Simulation summary

Within MACE-MPA-0 (machine-learned potential), Mn3Pt (space group P6_3/mmc) is found to have a conventional cell volume (Z = 2) of 108.4 Å³. Zn4SSe3 (space group Pc) was studied in hybrid DFT (HSE06), where its conventional cell volume equals 357.1 Å³ and its number of formula units Z equals 2. Within DFT (r2SCAN), Ca2Y2TeSe3 (space group R-3m) is found to have a conventional cell volume (hexagonal axes, 24 atoms) of 630.2 Å³. Within HSEsol, Ga4P3Bi (space group P-43m) is found to have a conventional cell volume of 178.0 Å³ and a number of formula units Z of 1. Within DFT-PBE, LaBi2O4Cl (space group P4/mmm) is found to have a conventional cell volume of 147.5 Å³, a number of formula units Z of 1 and a volume per atom of 18.44 Å³. Within r2SCAN+rVV10, C12H16BrNO3 (space group P-1) is found to have a conventional cell volume of 590.7 Å³ and a number of atoms in the cell of 66. PtNiCu2 (space group C2/m) was studied in EAM (force field), where its conventional cell volume equals 93.69 Å³ and its number of atoms in the cell equals 8. Within DFT (LDA), hcp Ag (space group P63/mmc) is found to have a conventional cell volume of 32.08 Å³ and a number of atoms in the cell of 2. Cs3RbAu2Bi2 (space group Pm) was studied in PBEsol+D3(BJ) (remark: doubtful: it relaxed to a cell whose proportions differ from the given one's by over 8%), where its conventional cell volume equals 291.4 Å³, its number of formula units Z equals 1 and its volume per atom equals 36.42 Å³. ordered Cd0.5Zn0.5Te (space group I-42d) was studied in DFT (r2SCAN), where its conventional cell volume (16 atoms) equals 507.2 Å³. Li7ONS (space group I4mm) was studied in r2SCAN+rVV10, where its conventional cell volume equals 200.4 Å³, its number of atoms in the cell equals 20 and its volume per atom equals 10.02 Å³. Ti2O3(SO4) (space group C2/m) was studied in r2SCAN+rVV10, where its conventional cell volume equals 442.0 Å³, its number of formula units Z equals 4 and its volume per atom equals 11.05 Å³. beta-NbPd3 (space group Pmmn) was studied in DFT (r2SCAN), where its conventional cell volume (24 atoms) equals 366.7 Å³. CaHg2Cd3F12 (space group Pmm2) was studied in r2SCAN+rVV10, where its conventional cell volume equals 239.9 Å³, its number of atoms in the cell equals 18 and its volume per atom equals 13.33 Å³. CuInP4 (space group F222) was studied in DFT (r2SCAN), where its conventional cell volume equals 468.7 Å³, its number of formula units Z equals 4 and its volume per atom equals 19.53 Å³. Mg4Rh4Ir3P6 (space group Pm-3n) was studied in DFT-PBEsol, where its conventional cell volume equals 481.8 Å³ and its number of formula units Z equals 2.